Zr2Ag in contact with β-Ga2O3(001) / r2SCAN / interface energy -4.52 J/m²